Sc2BiO in P4/nmm was studied in DFT-r2SCAN, where its volume of the unit cell (Z = 2) equals 161.2 Å³ and its volume per atom equals 20.15 Å³.

FeHfSi$_{3}$ in No. 71 was studied in DFT-r2SCAN, where its volume of the unit cell equals 2272 Å³ and its number of formula units Z equals 32.

Within DFT-PBE, MgSiO$_{3}$ in No. 12 is found to have a volume of the unit cell (20 atoms) of 188.4 Å³.

Ni$_{2}$Th in No. 129 was studied in DFT-PBE, where its volume of the unit cell equals 108.2 Å³ and its number of atoms in the cell equals 6.

Within DFT-PBEsol, CoMnSi$_{2}$ in No. 12 is found to have a volume of the unit cell (8 atoms) of 83.01 Å³ and a volume per atom of 10.38 Å³.

Sn$_{2}$SeTe in No. 25 was studied in DFT-PBEsol, where its volume of the unit cell equals 116.2 Å³ and its number of formula units Z equals 1.

Within DFT-PBEsol, MgZnTe2 in R3m is found to have a volume of the unit cell (hexagonal axes) of 366.4 Å³ and a number of formula units Z of 3.

Within DFT-PBEsol, Ga$_{2}$Ir$_{2}$La in No. 139 is found to have a volume of the unit cell of 183.5 Å³, a number of atoms in the cell of 10 and a volume per atom of 18.35 Å³.